Simulation summary

r²SCAN gives LaCoGe (lanthanum cobalt germanide) [No. 129] an energy above hull (E_hull) of 37 meV atom⁻¹, a cohesive energy (E_coh) of 4.78 eV/atom and a density ρ of 7.08 g cm⁻³.
LAK gives Sc3FeO6 (scandium iron oxide) [No. 36] (remark: not the ground state; doubtful: it includes the strain energy of another functional's geometry) a ΔH_f of -3.3 eV/atom.
GGA-PBEsol gives lanthanum yttrium oxide [No. 148] a lowest zone-center optical phonon frequency (negative if imaginary) of 123.3 cm-1, a one-third of the trace of the high-frequency dielectric tensor of 4.446, a static refractive index n(0) averaged over directions of 2.109 and a linear birefringence (e-ray index minus o-ray index) of -0.043.
HSE06 + SOC gives holes in SiOF2 [Pnna] (remark: The holes are so heavy that they may hop rather than move in bands, which the calculation assumes) a Seebeck coefficient (1e+18 cm⁻³ doping, 600 K) of 852 uV/K, a Seebeck coefficient (1e+19 cm⁻³ doping, 600 K) of 654 uV/K, a Seebeck coefficient (1e+20 cm⁻³ doping, 600 K) of 455 uV/K and a Seebeck coefficient (1e+21 cm⁻³ doping, 600 K) of 258 uV/K.
r²SCAN predicts that SrZn2Al5 [Immm] has a real part of the relative permittivity at 633 nm of 1.4 and an optical dielectric constant (imaginary part, 633 nm) of 40.
r²SCAN gives scandium monocarbide [No. 139] a magnetization M of 0.0 Bohr magnetons per atom.
B3LYP gives thortveitite-type Mn2P2O7 [C2/m] a ΔH_f of -2.4 eV/atom.
RPA@r2SCAN gives cubic perovskite lead zirconate a ΔH_f of -2.6 eV/atom.
r2SCAN+rVV10 gives ordered Ga0.75Al0.25Sb(210) surface [No. 215] (terminated by a half layer of Sb, with GaAl beneath and, on the other side, terminated by a half layer of Sb, with 2 Ga beneath) a mean surface energy γ of 0.86 J m⁻², an energy of the lowest unoccupied surface state below the CBM of 0.12 eV and a mean tensile surface stress τ (in-plane average) of 1.3 N/m.
r2SCAN+U predicts that Bi2NiO6 (bismuth nickel oxide) [No. 58] has a number of electrons in occupied 6s states per Bi atom of 1.1, a normalized first moment of the occupied Bi 6s projected density of states about the VBM of -9.44 eV, a number of electrons in occupied 6p states per Bi atom of 1.1, a normalized first moment of the occupied Bi 6p projected density of states about the VBM of -4.60 eV, a number of electrons in occupied 3d states per Ni atom of 8.1 and a normalized first moment of the occupied Ni 3d projected density of states about the VBM of -2.64 eV.
r²SCAN gives a dilute Cd solute in Ta4CN [C2/m] an enthalpy of solution of Cd substituting for Ta of 2.16 eV, a Ta-site substitutional solution enthalpy of Cd at solute saturation of 2.16 eV and a ΔV per Cd-for-Ta substitution of 3.2 Å^3.
r²SCAN gives Pt3Au intermetallic [No. 221] an unscreened Drude plasma energy of 7.03 eV, a negative of the ratio of the real to the imaginary part of the permittivity at 633 nm of 0.92, an α_s (opaque sample) of 23 %, a visible transmittance T_vis at a film thickness of 10 nm of 21 % and a ⟨ε_2^inter⟩ (800–2500 nm) of 50.
HSE gives Rb2CaZnF6 (rubidium calcium zinc fluoride) [No. 225] a computed VBM–CBM gap of 8.0 eV.
r²SCAN predicts that the (001) surface of BaAu2P4 [Fddd] (ending in half a plane of Ba over 2 P) has an isotropic surface stress f (tensile positive) of -0.6 N/m.
r2SCAN+rVV10 shifted to the HSE06 gap gives CdBeTe2 (cadmium beryllium telluride) [No. 8] a refractive index n at 589 nm for polarisation normal to (100) of 2.88, a RI at 589 nm (along b) of 2.89 and an index of refraction for c-polarized light (589 nm) of 2.99.
N12 predicts that silicon diselenide [No. 72] (uniaxial strain ε = -1.5% along [100]) has a computed lowest direct bandgap of 2.321 eV.